Calculations on Tl<sub>5</sub>AsS<sub>4</sub> [C2/m, monoclinic] with r2SCAN+rVV10 yield a calculated E<sub>g</sub> of 0.37 eV.

Calculations on Cs<sub>2</sub>RbGdF<sub>6</sub> [P2<sub>1</sub>/c, monoclinic] with HSE06 yield a calculated E<sub>g</sub> of 8.12 eV.

Calculations on TiMoPtAl [Pmmm] with HSE06 yield a calculated E<sub>g</sub> of 0.00 eV.

With HSE06, we obtain for La<sub>3</sub>Bi<sub>5</sub>O<sub>12</sub> [I-43m, cubic] a calculated E<sub>g</sub> of 3.91 eV.